| Formula | Space group | System | Method | Remark | Energy relative to the zinc blende structure [meV/atom] |
|---|---|---|---|---|---|
| 6H-SiC | - | P63mc symmetry prior to optimization | PBE+D3(BJ) | doubtful: it includes the strain energy of another functional's geometry | -0.49 |
| rock salt ZnS | - | - | PET-MAD-S 1.6 (machine-learned potential) | - | 312.1 |
| wurtzite ZnSe | P63mc | - | TPSS | doubtful: it includes the strain energy of another functional's geometry | 2.43 |
| wurtzite BP | - | - | PET-OMat-S (machine-learned potential) | - | 13.23 |